formula	symmetry	functional	remark	ratio of the best direction's lattice thermal conductivity to the worst's at 300 K by the Boltzmann equation in r2SCAN	lattice thermal conductivity in its worst direction at 300 K by the Boltzmann equation in r2SCAN [W/(m K)]	mean lattice thermal conductivity at 300 K by the Boltzmann equation in r2SCAN [W/(m K)]	mean lattice thermal conductivity in r2SCAN at 300 K in grains of 20 nm [W/(m K)]
Y6IrO12	R-3	Boltzmann equation in r²SCAN	without scattering by spins	1.26	5.03	5.47	2.3